compound, space group, system, theory, theoretical band gap in the photodiode [eV]
Ga27Cs8Sb19, "R3, rhombohedral", "wavelength: 670, thickness: 2000, diameter: 20, bias: 3, gap: HSE06, bands: semilocal", "HSE06, with r2SCAN's spin-orbit correction", 0.94
CdSe, Pa-3, "wavelength: 630, thickness: 500, diameter: 5, bias: 0, gap: HSE06, bands: semilocal", "HSE06, with r2SCAN's spin-orbit correction", 0.76